Within HSE06, orthorhombic Ca5HSb3 (space group Pnma) is found to have a net moment of 0.00 μB/formula unit.